Computed values

r²SCAN run on BiNiTe (P213) finished: shear modulus = 43.8 GPa, elastic modulus = 111 GPa, transverse contraction ratio = 0.27, volumetric mass density = 9.70 g/cm³, bulk modulus B = 80.9 GPa, universal anisotropic index = 0.08
r2SCAN+rVV10 run on CdCaBaSb2 (Cmc2_1, No. 36) finished: mean atoms-in-molecules (AIM) basin volume for Ba = 30.5 Å^3, mean atoms-in-molecules (AIM) basin volume for Ca = 15.1 Å^3, mean atoms-in-molecules (AIM) basin volume for Cd = 25.2 Å^3, mean atoms-in-molecules (AIM) basin volume for Sb = 46.6 Å^3
r²SCAN run on SnO2 (Pnma, No. 62), lattice parameters set to TiO2 values finished: static dielectric constant ε_0 = 8; vs measured: unstrained SnO2 (cassiterite, P42/mnm): static permittivity 14 (natural mineral grains)
r²SCAN run on Pt6Ga8Al (R-3) finished: reflectivity at 450 nm = 51 %, reflectivity at 550 nm = 47 %, reflectivity at 633 nm = 46 %, reflectivity at 650 nm = 45 %
r²SCAN run on Sn4Pt2Ni (C2/m, No. 12) finished: Ni–Sn nearest-neighbor distance = 2.62 angstrom, Pt–Sn nearest-neighbor distance = 2.68 angstrom
r²SCAN run on InCoSc2 (P4/mmm, No. 123) finished: Sc–Co nearest-neighbor distance = 2.76 angstrom, Sc–In nearest-neighbor distance = 3.10 angstrom
r²SCAN run on ZnCaGe2O6 (C2/c, No. 15) finished: mean atoms-in-molecules (AIM) basin volume for Ca = 11.7 Å^3, mean atoms-in-molecules (AIM) basin volume for Zn = 11.6 Å^3, mean atoms-in-molecules (AIM) basin volume for Ge = 7.9 Å^3, mean atoms-in-molecules (AIM) basin volume for O = 15.7 Å^3
PET-MAD-S 1.6 (machine-learned potential) run on Be3CdSTe3 (R3m, No. 160) finished: ΔH_f = -0.5 eV per atom
r²SCAN run on CrHf8B18 (R-3m, No. 166) finished: maximum on-site magnetic moment = 2.56 Bohr magnetons, saturation magnetization = 0.11 T, magnitude of the spin polarization at the Fermi level = 66 %, energy of the lowest non-ferromagnetic order relative to the ferromagnetic state = 46 meV per magnetic atom
r²SCAN run on InLaSb2 (Pnma, No. 62), (301) surface finished: vacuum work function = 4.0 eV
r2SCAN+U run on TaCu2F8 (P-3m1, No. 164) finished: CIE L* = 26, a* = -2, CIELAB yellow-blue coordinate b* = -2, C*_ab = 3
r2SCAN with HSE06 band edges run on La3Ba4F17 (P1, No. 1), oxygen at the fluorine position, 1a site at (0.06, 0.29, 0.96) finished: FWHM at 300 K of the luminescence from electron capture by a centre of charge 0 = 0.81 eV
HSE06 with spin–orbit coupling run on Rb2Se2 (P-62m, No. 189) finished: intrinsic Seebeck coefficient at 900 K = -860 μV/K
r2SCAN+rVV10 run on Na2RuO6H6 (P-3, No. 147) finished: ΔH_f = -1.3 eV per atom
r²SCAN run on GdCoOsSi2 (I-4m2) finished: magnitude of e²qQ/h at the Co site = 11.1 MHz, highest nuclear quadrupole resonance frequency of cobalt = 2.37 MHz, principal component of the electric field gradient at the silicon site = -2.56 ×10²¹ V/m², η of the EFG at Si = 0.50
r²SCAN run on CuZn on a Ge (111) substrate finished: interface energy E_int = 0.84 J m-2